{"compound": "In2Ga2P3As", "space_group": "P3m1", "method": "PBEsol", "calculated band gap [eV]": 0.19}
{"compound": "In2AlAsSb2", "space_group": "I-4m2", "system": "+4.5% (001) biaxial strain", "method": "PBEsol", "lowest optical phonon at the zone centre (negative if imaginary) [cm⁻¹]": 47.98, "mean lattice thermal conductivity at 300 K [W/(m K)]": 10.87, "lattice thermal conductivity across the c axis at 300 K [W/(m K)]": 12.42, "mean lattice thermal conductivity at 300 K with a single isotope of each element [W/(m K)]": 10.91}
{"compound": "SrLa5Bi6", "space_group": "C2/m", "method": "r2SCAN+rVV10", "resistivity times mean free path along worst axis [×10⁻¹⁶ Ω m²]": 45.1}
{"compound": "P-6m2 NbN(10-10) on Pm-3m SrTiO3(100)", "method": "r2SCAN+rVV10 with HSE06 band edges", "remark": "this method failed a lab check: a barrier's change between two metals on one substrate", "electron barrier [eV]": 0.546, "hole barrier [eV]": 2.79}